cubic GaSb(100) on top of cubic AlSb(100), coincidence cell 2 by r2SCAN+rVV10 => shortest distance across 2.65 Å
Mg6AuIn intermetallic [#187] by DFT (r2SCAN) => absorption of a small sphere in water (400 to 700 nm) 8.8 μm²/μm³, absorption of a small sphere in water (700 to 1350 nm) 2.1 μm²/μm³
Ru3Ir [P63/mmc] by DFT (r2SCAN) => net moment 0.0 μB per atom
Co5InRhNi [Pm] by hybrid DFT (HSE06) => net moment 1.4 μB per atom
monoclinic zirconium oxide [#14], pair made of a missing O atom and Ti replacing Zr by hybrid DFT (HSE06) => transition level below conduction band (+3/+2) 4.97 eV, transition level above valence band (+2/+1) 3.18 eV, transition level below conduction band (+2/+1) 2.03 eV, transition level above valence band (+1/0) 4.17 eV, transition level below conduction band (+1/0) 1.04 eV
amorphous Ta59Lu22Si19 oxide by r2SCAN+rVV10 (remark: a learned potential made the glass) => mean Born charge (Lu) 3.89 e, mean Born charge (O) -2.25 e, mean Born charge (Si) 3.74 e, mean Born charge (Ta) 5.68 e
PtIn4 intermetallic [#123] by DFT (r2SCAN) => energy of formation -0.3 eV per atom
GaAl7P2As6 [#25] by SCAN0 => calculated smallest direct gap 2.945 eV